DFT results

With r²SCAN, we obtain for Sc3Mg2Hf2 (space group Cmmm) a σ_abs/V for a small spherical nanoparticle in water at λ = 400–700 nm of 16 μm²/μm³ and a σ_abs/V for a small spherical nanoparticle in water at λ = 700–1350 nm of 5.1 μm²/μm³.

With r²SCAN, we obtain for Zr6C2NSe3 (space group C2/m) a σ_abs/V for a small spherical nanoparticle in water at λ = 400–700 nm of 17 μm²/μm³ and a σ_abs/V for a small spherical nanoparticle in water at λ = 700–1350 nm of 5.6 μm²/μm³.

With r²SCAN, we obtain for WMo4Al (space group C2/m) a σ_abs/V for a small spherical nanoparticle in water at λ = 400–700 nm of 8.3 μm²/μm³ and a σ_abs/V for a small spherical nanoparticle in water at λ = 700–1350 nm of 3.1 μm²/μm³.

With r²SCAN, we obtain for V2IrPd (space group P4/mmm) a σ_abs/V for a small spherical nanoparticle in water at λ = 400–700 nm of 9.6 μm²/μm³ and a σ_abs/V for a small spherical nanoparticle in water at λ = 700–1350 nm of 3.1 μm²/μm³.